Crystal; Space group; Method; Remark; Magnetic moment per formula unit [μB]
Ba40ZrBi15O16; I4/mmm; r2SCAN+rVV10; the magnetic order is undecided; 0.00
ZnRuF7; P-3; r2SCAN+rVV10; -; 0.00